SevenNet-0 (machine-learned potential) gives Sn substituting for Al (next to 6 Ni) in Pt2Ni2Cu2Al9 (P-3m1) (1 in 27) a substitution energy E_sub of 0.89 eV. SG4 predicts that the Pb_Li defect in LiCuAl2Se4 (I-4, tetragonal) (substitution level 1/8) (remark: doubtful) has a substitution energy E_sub of 3.74 eV. rev-vdW-DF2 gives the Ca_Sr defect (15-fold site) in Sr3PtSn3 (P-1, triclinic) (substitution level 1/12) a substitution energy E_sub of 0.04 eV. DFT-PBEsol gives the Mg_Li defect in Li2LaAlO4 (I-42m, tetragonal) (substitution level 1/8) a substitution energy E_sub of 2.09 eV.